When CdHg3Te4 (I-42m) (+6.75% shear strain between [001] and [110]) is calculated with GGA-PBEsol (remark: without LO-TO splitting), the ω_max(Γ) is 149 cm⁻¹.

We ran r2SCAN+rVV10 on Tl4SiS4 (Cc) and found that its 6s orbital population per Tl atom (occupied states) is 1.8, its barycentre of the filled part of the Tl 6s band referenced to the valence band edge Ev is -4.16 eV, its 6p orbital population per Tl atom (occupied states) is 1.0, its 3p orbital population per Si atom (occupied states) is 2.2, its 3p orbital population per S atom (occupied states) is 4.6 and its barycentre of the filled part of the S 3p band referenced to the valence band edge Ev is -2.20 eV.

We ran r2SCAN+rVV10 on HgCd₄Te₅ (R3m) (temperature: 300 K) and found that its cutoff frequency for 50% of the phonon heat transport is 29 cm⁻¹ and its cutoff frequency for 90% of the phonon heat transport is 72 cm⁻¹.

We ran r²SCAN on Y₁₂Pd₆Bi (Im3̄) and found that its unscreened Drude plasma energy is 1.60 eV, its ħω of the lowest plasmon is 12.25 eV, its solar absorptance of an opaque sample is 46 %, its light transmittance τv of a 10 nm layer is 29 % and its avg. Im ε_inter for λ from 800 to 2500 nm is 35.

When TlGaSSe (C2/m) (ε_[100] = -3%, uniaxial) is calculated with SCAN+rVV10, the cell volume per atom is 25.4 A^3/atom.

When Mo on Y's site in Y2MoO3(SeO3)3 (P-1) (site 2i at 0.2 0.18 0.17) is calculated with r2SCAN with HSE06 band edges, the (0/1-) CTL above the VBM is 3.29 eV, the (0/1-) CTL below the CBM is 0.89 eV and the (1-/2-) CTL above the VBM is 4.01 eV.

When KCu(CO₃)F (Pmc2₁) is calculated with r2SCAN+U, the magnitude of the Cu quadrupole coupling constant is 87.0 MHz, the Cu NQR frequency ν_NQR (highest line) is 44.3 MHz, the Vzz(C) is 2.81 ×10²¹ V/m², the C quadrupolar asymmetry parameter ηQ is 0.28, the Vzz(F) is 13.5 ×10²¹ V/m² and the F quadrupolar asymmetry parameter ηQ is 0.21.

When BaZnS2 (Pnma) is calculated with phonons at Γ and the response to a field (r2SCAN+rVV10), the effective polar phonon frequency in energy units is 25 meV.

We ran HSE06 with spin–orbit coupling on p-type transport in delafossite CuRhO₂ and found that its Seebeck coefficient at 900 K and a carrier concentration of 1e+18 cm⁻³ is 848 uV/K, its Seebeck coefficient at 900 K and a carrier concentration of 1e+19 cm⁻³ is 650 uV/K, its Seebeck coefficient at 900 K and a carrier concentration of 1e+20 cm⁻³ is 452 uV/K and its Seebeck coefficient at 900 K and a carrier concentration of 1e+21 cm⁻³ is 254 uV/K.

When NaSbH₂Cl₈ (C2/m) is calculated with r2SCAN+rVV10 shifted to the HSE06 gap, the RI (long-wavelength limit) is 1.74, the high-frequency dielectric constant is 3.02, the n at 589 nm is 1.77, the long-wavelength birefringence is 0.050, the birefringence Δn at 589 nm is 0.050 and the V-number is 26.

We ran r2SCAN+rVV10 on La2AuAs (Cmcm) and found that its plasma frequency is 2.59 eV, its vF,rms is 3.50 ×10⁵ m/s, its ρλ is 29.0 ×10⁻¹⁶ Ω m², its minimum plasma energy ħω_p is 1.13 eV, its ωp,max is 3.10 eV and its resistivity–mean free path product along the best axis is 19.9 ×10⁻¹⁶ Ω m².

When Al2(Se2O5)(SeO3)2 (Pc) is calculated with r²SCAN, the cv at 298 K is 0.555 J g⁻¹ K⁻¹.

When MoIrPt (Imm2) is calculated with r²SCAN, the Mo 4d partial density of states at the Fermi level per eV per Mo atom is 0.73, the Ir 5d partial density of states at the Fermi level per eV per Ir atom is 0.54 and the Pt 5d partial density of states at the Fermi level per eV per Pt atom is 0.36.

When Zr₂N₂Se (P6₃/mmc) is calculated with Boltzmann equation in r2SCAN, the relative coherence contribution to the lattice thermal conductivity at room temperature (BTE, r2SCAN) is 0.66 %, the anisotropy factor κ_lat(max)/κ_lat(min) at room temperature from the BTE with the r2SCAN meta-GGA is 1.74, the worst-direction phonon thermal conductivity kph at room temperature (Boltzmann transport, r2SCAN) is 12.28 W/(m·K), the mean relative spectral width of the phonon modes at room temperature from Boltzmann transport theory at the r²SCAN level is 0.87 % and the r2SCAN BTE lattice thermal conductivity at room temperature, averaged over x, y and z is 18.36 W/(m·K).

When MnPd₇ (Fm3̄m) is calculated with r²SCAN, the bulk modulus B0 is 175 GPa.

We ran r²SCAN on Mg4RhIrGe2 (P-6m2) and found that its real relative permittivity (n² − k²) at 633 nm is 2.0 and its imaginary dielectric function ε2(633 nm) is 16.

When Hf₂ScN (P6₃/mmc) (biaxial ε∥ = -3%, (101̄0) plane) is calculated with GGA-PBEsol, the cell volume per atom is 16.4 A^3/atom.

When half-Heusler ScPtSb (F-43m) is calculated with r²SCAN, the softest optical mode frequency at q = 0 (negative if unstable) is 153.6 cm⁻¹, the average κL at room temperature is 11.98 W/(m·K) and the orientation-averaged phonon thermal conductivity at room temperature for isotopically pure material is 12.05 W/(m·K).

When Pb₂CrWO₆ (Fm3̄m) (ε_[110] = +1.6%, uniaxial) is calculated with r2SCAN+rVV10, the mean density of states in a window of roughly ±0.2 eV centred on EF is 0.222 states/eV per atom, the spin polarisation of the electronic states near the Fermi level is -99.92 % and the largest local magnetic moment (spin contribution) is 2.587 μB.

When a missing Mg atom in Mg₃CdTe₄ (P4̄m2) (Wyck. 2f, x/a = 0.5, y/b = 0.5, z/c = 0.25) is calculated with HSE (remark: further charges may be stable), the (2+/0) CTL above the VBM is 0.78 eV, the (2+/0) CTL below the CBM is 1.99 eV, the (0/1-) CTL above the VBM is 0.90 eV, the (0/1-) CTL below the CBM is 1.87 eV, the (1-/2-) CTL above the VBM is 1.03 eV and the (1-/2-) CTL below the CBM is 1.74 eV.

We ran r2SCAN with spin–orbit coupling on C15H11N3O4S (P21) and found that its r2SCAN Eg w/ SOC is 1.62 eV.

We ran r2SCAN+rVV10 on Cs₃Ca₂NpS₆ (C2/m) and found that its NV (300 K) is 2.4e+20 cm⁻³, its splitting between the top valence band and the next same-spin band is 0.06 eV and its absolute energy difference between the majority- and minority-spin VBMs is 0.58 eV.

We ran r²SCAN on Zr2RuPdSb2 (I-42d) and found that its E(VB) − E(VB−1) is 0.00 eV.

We ran r²SCAN on Ti₅Fe₄Al (P4/mmm) and found that its 3d orbital population per Ti atom (occupied states) is 2.9, its EF-referenced center of mass of the occupied Ti 3d partial DOS is -1.96 eV, its 3d orbital population per Fe atom (occupied states) is 6.9, its EF-referenced center of mass of the occupied Fe 3d partial DOS is -2.03 eV, its 3p orbital population per Al atom (occupied states) is 2.6 and its EF-referenced center of mass of the occupied Al 3p partial DOS is -2.99 eV.